compound & space group & case & functional & result \\
\hline
Cr$_{3}$CP & #63 & - & r²SCAN & 3d orbital population per Cr atom (occupied states) 5.1; occupied Cr 3d band center relative to the Fermi level -2.64 eV; 2p orbital population per C atom (occupied states) 3.3; occupied C 2p band center relative to the Fermi level -4.55 eV; 3p orbital population per P atom (occupied states) 3.7; occupied P 3p band center relative to the Fermi level -4.93 eV \\
chalcopyrite-type CuPN$_{2}$ & - & carriers: holes & a thermal average over PBEsol's bands (fitted to HSE06's, with spin-orbit coupling) & hole transport effective mass m*$_{σ}$ from HSE06 bands 2.740 m_e \\